DFT results

r2SCAN meta-GGA gives Cu1 Ga1 Pd1 Ti1 (space group F-43m) a modulus of rigidity of 31.1 GPa, a modulus of elasticity in tension of 87.7 GPa, a Poisson ratio of 0.41, a density ρ of 8.43 g cm⁻³, a bulk modulus of elasticity of 163 GPa and a Ranganathan–Ostoja-Starzewski anisotropy index of 28.
DFT-LDA gives Ca1 F6 Mg1 Rb2 (space group Fm-3m) a bulk elastic modulus of 76 GPa.
r²SCAN+rVV10 gives hexagonal GeSe a Ge-projected mean phonon frequency of 141 cm^-1 and a Se-projected mean phonon frequency of 136 cm^-1.
DFT-LDA predicts that Rh8CuNi (space group P4/mmm) (at 8 GPa) has a DOS near E_F (about ±0.2 eV) of 1.337 states/eV per atom.